Simulation summary

formula, symmetry, system, functional, remark, result
LiY3Te4, I4/mmm, (100) surface, DFT-r2SCAN, "on (100), next to Y", "r2SCAN activation energy for dissociation of adsorbed NH₃ 1.56 eV; r²SCAN barrier height Eb for dissociative chemisorption of gaseous NH₃ 0.54 eV; dissociative chemisorption energy of NH₃ with fragments on neighbouring sites at the r²SCAN level -1.00 eV; ETS(NH₃ dissociation, r²SCAN) 0.544 eV"
Zr5Si2As2, Cmce, (100) surface, DFT-r2SCAN, "on (100), N next to Zr, H to As and Zr", "r2SCAN activation energy for dissociation of adsorbed NH₃ 1.01 eV; r²SCAN barrier height Eb for dissociative chemisorption of gaseous NH₃ 0.03 eV; ETS(NH₃ dissociation, r²SCAN) 0.027 eV"